Computed values

1. smithsonite (ZnCO3) (space group R-3c), O vacancy: HSE transition level above valence band (+2/+1) 2.39 eV, transition level below conduction band (+2/+1) 3.44 eV, transition level above valence band (+1/0) 2.46 eV, transition level below conduction band (+1/0) 3.36 eV, transition level above valence band (0/-1) 4.99 eV, transition level below conduction band (0/-1) 0.84 eV